## Y₆InSnC₂ (space group Fm3̄m)
WC results
cell volume (Z = 4): 910.6 Å³

## Cs₂NaNbSe₄ (space group I4̄2m)
vdW-DF3-opt1 results
cell volume (Z = 2): 534.2 Å³

## Ni₆In₂C (space group Fm3̄m)
r2SCAN+rVV10 results
cell volume (Z = 4): 420.6 Å³

## zinc-blende BP (space group F-43m)
PBE results
cell volume: 93.99 Å³
number of formula units Z: 4

## beta-HGaO2 (space group Pmn21)
MACE-MPA-0 (machine-learned potential) results
cell volume (Z = 2): 65.71 Å³

## Ge2Nb2O7 (space group C2/m)
r2SCAN results
cell volume: 280.4 Å³
number of formula units Z: 2

## Co3Al2Si3O12 (space group Ia-3d)
r2SCAN+D4 results
cell volume: 1486 Å³
number of atoms in the cell: 160

## Zr₂CN (space group R3̄m)
PET-MAD-S 1.6 (machine-learned potential) results
cell volume (hexagonal axes): 151.1 Å³
number of formula units Z: 3
volume per atom: 12.59 Å³

## YBi₃O₄Se₂ (space group Amm2)
SG4 results
cell volume (Z = 2): 355.8 Å³

## Y₂SO₆ (space group I4̄2m)
PBEsol results
cell volume: 224.5 Å³
number of formula units Z: 2

## Zr₄TiCrN₆ (space group C2/m)
PBEsol results
cell volume: 268.5 Å³
number of formula units Z: 2

## Mg₂CoZn₂Cu (space group C2/m)
optB86b-vdW results
cell volume: 174.7 Å³
number of atoms in the cell: 12
volume per atom: 14.56 Å³

## Hf₃Nb₅Ru₄ (space group I4/mmm)
PBEsol results
cell volume: 405.1 Å³
number of formula units Z: 2

## AgAl (space group I4₁/amd)
r2SCAN results
cell volume: 131.7 Å³
number of atoms in the cell: 8

## Ni5Cu7 (space group Cmmm)
SevenNet-l3i5 (machine-learned potential) results
cell volume: 269.7 Å³
number of atoms in the cell: 24
volume per atom: 11.24 Å³

## Ag2Au2GeSb3 (space group P4/mmm)
r2SCAN results
cell volume: 180.4 Å³
number of atoms in the cell: 8
volume per atom: 22.55 Å³